Computed values

Q: What does GGA-PBEsol give for a Sb_Se center (site 3 of 4) in Nb2WReSe8 (Pmm2) (1 in every 16 substituted) (remark: doubtful: it includes the strain energy of another functional's geometry)?
A: The energy of substitution is 0.88 eV.

Task: estimate the r²SCAN+rVV10 result for a Mg_Al center (site 2 of 4) in Ga2Al4AsSb5 (P3m1) (1 in every 16 substituted).
Answer: energy of substitution 0.43 eV

Task: estimate the r²SCAN result for vanadium on the magnesium site in pseudobrookite magnesium dititanate (1 in every 6 substituted).
Answer: energy of substitution 1.40 eV

Task: estimate the LDA result for a P_C center (site 2 of 2) in C3N (Cmmm) (1 in every 24 substituted) (remark: doubtful: it includes the strain energy of another functional's geometry).
Answer: energy of substitution 3.34 eV

Task: estimate the HSE06 result for an Au_Si center in trinickel silicide (Pm-3m) (1 in every 8 substituted).
Answer: energy of substitution 3.49 eV

Task: estimate the LDA result for a Ge_Ga center (next to 1 Au and 2 Ga) in Sc3Au2Ga4 (C2/m) (1 in every 16 substituted) (remark: doubtful: it includes the strain energy of another functional's geometry).
Answer: energy of substitution 0.06 eV

Q: What does r²SCAN give for a Ge_Al center (next to 1 As and 3 P) in Al3B2P4As (Cm) (1 in every 21 substituted) (remark: doubtful)?
A: The energy of substitution is 1.95 eV.

Task: estimate the LDA result for a Ga_Al center in CuAlSSe (I212121) (1 in every 8 substituted) (remark: doubtful: it includes the strain energy of another functional's geometry).
Answer: energy of substitution 0.82 eV

Task: estimate the BLYP result for an Al_Zn center in Cu2ZnSiSSe3 (Cm) (1 in every 4 substituted) (remark: doubtful: it includes the strain energy of another functional's geometry).
Answer: energy of substitution 0.19 eV

Q: What does rev-vdW-DF2 give for a Pb_Ca center in CaCuBN (P4/nmm) (1 in every 8 substituted) (remark: doubtful: it includes the strain energy of another functional's geometry)?
A: The energy of substitution is 4.44 eV.

Task: estimate the r²SCAN result for a Li_Cd center in FrCdCl3 (Pm-3m) (1 in every 8 substituted).
Answer: energy of substitution 0.81 eV

Q: What does r²SCAN give for a P_O center (site 1 of 9) in US2O9 (P-1) (1 in every 18 substituted)?
A: The energy of substitution is 5.21 eV.

Task: estimate the HSE06 result for an In_Pd center in Ca2PdNi3As4 (P-4m2) (1 in every 4 substituted).
Answer: energy of substitution 1.15 eV

Task: estimate the GGA-PBEsol result for an As_Ge center in GeSi11 (C222) (1 in every 4 substituted).
Answer: energy of substitution 0.30 eV

Q: What does PET-OMat-S (machine-learned potential) give for a Zn_Ag center (next to 8 Ag and 4 Sn) in Ag5Sn2 (P-1) (1 in every 20 substituted)?
A: The energy of substitution is 0.11 eV.

Q: What does r²SCAN+SOC give for a Cd_Al center (site 2 of 3) in La2PtCu3Al4 (P-4m2) (1 in every 16 substituted)?
A: The energy of substitution is 0.71 eV.

Task: estimate the GGA-PBEsol result for a Sb_Si center in BaAg2SiSTe3 (Cm) (1 in every 4 substituted).
Answer: energy of substitution 1.23 eV

Q: What does r²SCAN+SOC give for a Cd_Al center in V-phase Sc2AlSi2 (1 in every 6 substituted)?
A: The energy of substitution is 0.42 eV.

Task: estimate the GGA-PBEsol result for a P_B center in Pt3B (P6322) (1 in every 6 substituted) (remark: doubtful).
Answer: energy of substitution 0.16 eV

Q: What does r²SCAN+rVV10 give for a P_O center in Zr4C3O (Cmmm) (1 in every 4 substituted)?
A: The energy of substitution is 4.38 eV.

Task: estimate the HSE06 result for a Pt_Pd center in NbPdSi (Pnma) (1 in every 8 substituted).
Answer: energy of substitution -0.46 eV

Task: estimate the PET-OMAD-S (machine-learned potential) result for a Pt_In center in Ni3Sn-type Ti3In (1 in every 6 substituted).
Answer: energy of substitution -0.83 eV

Task: estimate the GGA-PBEsol result for Hg substituting for Au in Pt6AuGa (P4/mmm) (1 in 4).
Answer: energy of substitution -0.16 eV

Q: What does r²SCAN give for a Cl_Se center (site 1 of 3) in CdHg4Se3Te2 (C2) (1 in every 9 substituted)?
A: The energy of substitution is -0.10 eV.